Simulation summary

Crystal	Theory	Remark	Result
R-3m LiPb(01-12) on F-43m ScNiSb(110)	r²SCAN+rVV10 with HSE06 band edges	this method failed a lab check: a barrier's change between two metals on one substrate	n-type Schottky barrier 0.29 eV; p-type Schottky barrier 0.07 eV
NiSb on CdSe(0001)	r²SCAN with HSE06 band edges	this method failed a lab check: a barrier's change between two contacts on one III–V crystal; this method failed a lab check: a barrier's change between two nitrides or other such compounds on Si or Ge	n-type Schottky barrier 0.29 eV; p-type Schottky barrier 1.12 eV
Tl(0001) bonded to KCl(001)	r²SCAN+rVV10 with HSE06 band edges	-	n-type Schottky barrier 2.71 eV
BeTe(110) covered by Au2Pb	r²SCAN with HSE06 band edges	this method failed its lab check	n-type Schottky barrier 1.80 eV; p-type Schottky barrier 0.61 eV